formula, space group, method, result
Zr2PtPd, Cmmm, PBEsol, unit-cell volume 143.7 Å³; number of atoms in the cell 8; volume per atom 17.96 Å³
ordered AlP₀.₂₅As₀.₇₅, Cm, PET-MAD-S 1.6 (machine-learned potential), unit-cell volume (16 atoms) 356.9 Å³; volume per atom 22.31 Å³